First-principles data

Within LDA, triclinic V9S8 (space group P1, #1) is found to have a near-Fermi-level density of states (DOS, window half-width ≈ 0.4 eV) of 0.633 states/eV per atom.